First-principles data

ZnAu2Pt (Cmm2, no. 35) was studied in DFT (LDA), where its D(E) averaged from about 0.4 eV below to about 0.4 eV above EF equals 0.306 states/eV per atom. In2MnBiS6 (P2_1/m, no. 11) was studied in r²SCAN+rVV10, where its absolute value of the nuclear quadrupole coupling constant of manganese equals 18.8 MHz and its highest nuclear quadrupole resonance frequency of manganese equals 5.53 MHz. Within DFT-r2SCAN, delafossite AgCoO2 (R-3m) (no spin) is found to have a computed lowest direct bandgap of 1.31 eV. Within r²SCAN+rVV10, TmScIn2Te4 (P2/m) is found to have an ε1 at 633 nm of 18 and an imaginary permittivity ε″ at 633 nm of 4.8. Within DFT-HSE06, Sn2MgSe4 (C2/m, no. 12) is found to have a computed lowest direct bandgap of 1.09 eV, a computed band gap including spin-orbit coupling of 0.72 eV and a computed lowest direct bandgap including spin-orbit interaction of 1.07 eV. Within DFT-HSE06, GaCeBr (P-3m1, no. 164) is found to have a computed lowest direct bandgap of 0.35 eV. Cu2CaO4 (Pmna, no. 53) was studied in DFT-r2SCAN, where its C44 equals 62.4 GPa, its C55 equals 40.9 GPa and its C66 equals 19.3 GPa. Within AMSET without the carriers' screening of phonons (r²SCAN's bands fitted to HSE06's, with spin-orbit coupling), PdSeS (P212121) (temperature: 300, bands: hse06, carriers: electrons, doping: 19) is found to have an electron mobility at room temperature (AMSET) of 459 cm² V⁻¹ s⁻¹, a μe (AMSET, 300 K, second-best axis) of 472 cm² V⁻¹ s⁻¹, a fraction of electron scattering due to polar phonons in the pure crystal at room temperature of 84 %, a polar optical phonon scattering rate of electrons in the pure crystal at room temperature of 7.0 per ps, an AMSET-calculated mobility at room temperature for an electron concentration of 10¹⁹ cm⁻³ of 164 cm² V⁻¹ s⁻¹ and an electron conductivity σn at room temperature (10¹⁹ electrons/cm³, AMSET) of 263 S/cm. Within r²SCAN+rVV10, MnFr2Te2 (Ibam, no. 72) is found to have a Bader volume averaged over Fr sites of 47.3 Å3, a Bader volume averaged over Mn sites of 16.1 Å3 and a Bader volume averaged over Te sites of 54.3 Å3. HfNb2Al2 (P4/mbm) was studied in DFT-r2SCAN, where its ΔEf equals -0.4 eV/atom. Within DFT-HSE06, Ag2SiTe3 (Cmc21) is found to have a high-frequency dielectric constant of 8.87, a refractive index n of 2.98, a birefringence Δn of 0.193, a sub-bandgap reflectance of 0.247 and a clamped-ion polarisability of 31.0 Å³ per formula unit. Within DFT-r2SCAN, Pt7Pd3 (C2/m, no. 12) is found to have a Pd 4d electron count per atom (filled states) of 9.2, an EF-referenced center of mass of the occupied Pd 4d partial DOS of -2.84 eV, a Pt 5d electron count per atom (filled states) of 8.9 and an EF-referenced center of mass of the occupied Pt 5d partial DOS of -3.28 eV.